We ran r2SCAN meta-GGA on Zn$_{6}$Pd$_{4}$Sr in P$\bar{6}$m2, No. 187 and found that its unscreened plasma energy of the conduction electrons is 6.00 eV, its lowest of the three principal unscreened plasma energies is 5.59 eV, its first (lowest) plasmon energy is 11.52 eV, its negative of the ratio of the real to the imaginary part of the permittivity at 633 nm is 2.5, its total solar absorptance of an opaque surface is 21 % and its fraction of daylight transmitted by a 10-nm-thick film is 43 %. When Pb2CuPuO8 in C2/m is calculated with r2SCAN meta-GGA, the CBM effective mass is 0.95 m0.